Computed values

Ba2Al2O5 (Pbca) | HSE06 hybrid DFT | magnetic moment per formula unit 0.00 μB
Fe3Co4Pt3 (P3m1) | DFT-LDA (remark: another spin order may be lower) | magnetic moment per formula unit 15.13 μB
GdBeSi (P63/mmc) | r2SCAN meta-GGA | magnetic moment per formula unit 7.60 μB
Mg3Mn2HgTe6 (P3m1) | LDA+U (remark: not the ground state) | magnetic moment per formula unit 10.00 μB
Sc2BiSe (R-3m) | r2SCAN+rVV10 | magnetic moment per formula unit 0.00 μB
Ca2NiO2(AsO4) (Cmc21) | r2SCAN+U | magnetic moment per formula unit 0.00 μB
Ra2FeGeO6 (P21) | r2SCAN meta-GGA | magnetic moment per formula unit 0.00 μB
CuZn2AlS4 (I-42m) | r2SCAN meta-GGA | magnetic moment per formula unit 0.00 μB
Ti5SiSb2 (I4/mcm) | r2SCAN+rVV10 | magnetic moment per formula unit 0.00 μB
Cs7TlMg4CoMn3(CN)24 (R3m) | r2SCAN meta-GGA (remark: the magnetic order is undecided) | magnetic moment per formula unit 2.00 μB
NbVW2 (Immm) | r2SCAN meta-GGA | magnetic moment per formula unit 0.00 μB
YMnSi (P4/nmm) | r2SCAN meta-GGA (remark: other calculations of this phase find no net moment) | magnetic moment per formula unit 1.97 μB
Ni2MnGa (I4/mmm) | r2SCAN meta-GGA | magnetic moment per formula unit 4.73 μB
hexagonal yttrium disilicide | r2SCAN+rVV10 | magnetic moment per formula unit 0.00 μB
LiBe2GaSe4 (I-42m) | r2SCAN+rVV10 | magnetic moment per formula unit 0.00 μB
Ga5RuO4 (P-42m) | r2SCAN meta-GGA | magnetic moment per formula unit 0.00 μB
Ir5CoAl4 (P4/mmm) | SOGGA11 (remark: other calculations of this phase find no net moment) | magnetic moment per formula unit 2.74 μB
YRuVO6 (P2/c) | r2SCAN meta-GGA | magnetic moment per formula unit 0.03 μB
BaCa15Ge16O48 (Cm) | r2SCANh | magnetic moment per formula unit 0.00 μB
perovskite SrVO3 | HSE06 hybrid DFT | magnetic moment per formula unit 1.0 μB
VHf3S4Te4 (P3m1) | DFT-LDA (remark: another spin order may be lower) | magnetic moment per formula unit 1.14 μB
TiAg5 (Cmmm) | DFT (PBEsol) (remark: another spin order may be lower) | magnetic moment per formula unit 1.05 μB
Tl3BiO3 (R3m) | rev-vdW-DF2 | magnetic moment per formula unit 0.00 μB
MgFeO2 (P4/mmm) | DFT (PBEsol) (remark: another spin order may be lower) | magnetic moment per formula unit 4.00 μB